Simulation summary

We ran DFT-r2SCAN on Pb2CuO(PO4)(SO4) in P21/m and found that its energy above hull (E_hull) is 29 meV/atom, its cohesive energy per atom is 4.57 eV atom⁻¹, its theoretical density is 6.19 g/cc and its ΔHf (incl. SOC) is -1.556 eV atom⁻¹. When CsLaSnBr6 in P312 is calculated with r2SCAN+rVV10, the energy above hull (E_hull) is 80 meV/atom, the cohesive energy per atom is 3.63 eV atom⁻¹, the theoretical density is 3.80 g/cc and the ΔHf (incl. SOC) is -1.700 eV atom⁻¹. We ran r2SCAN+U on CdFe2F6 in P42/mnm and found that its energy above hull (E_hull) is 23 meV/atom and its theoretical density is 4.73 g/cc. When Sn6GeF16 in C2/c is calculated with r2SCAN+rVV10, the energy above hull (E_hull) is 0.0 meV/atom, the cohesive energy per atom is 4.22 eV atom⁻¹, the theoretical density is 4.98 g/cc and the ΔHf (incl. SOC) is -2.513 eV atom⁻¹. When RbPuS4 in P4/nbm is calculated with DFT-r2SCAN, the energy above hull (E_hull) is 54 meV/atom, the cohesive energy per atom is 3.96 eV atom⁻¹, the theoretical density is 5.03 g/cc and the ΔHf (incl. SOC) is -1.313 eV atom⁻¹. We ran r2SCAN+rVV10 on AgSbCl6 in C2/m and found that its energy above hull (E_hull) is 17 meV/atom, its cohesive energy per atom is 2.60 eV atom⁻¹, its theoretical density is 3.59 g/cc and its ΔHf (incl. SOC) is -0.864 eV atom⁻¹. We ran r2SCAN+rVV10 on C6H9N3O5 in P-1 and found that its energy above hull (E_hull) is 147 meV/atom, its cohesive energy per atom is 4.74 eV atom⁻¹ and its theoretical density is 1.67 g/cc. We ran r2SCAN+rVV10 on C2H14N6O6P2Zn in Fdd2 and found that its energy above hull (E_hull) is 67 meV/atom, its cohesive energy per atom is 4.18 eV atom⁻¹ and its theoretical density is 1.86 g/cc.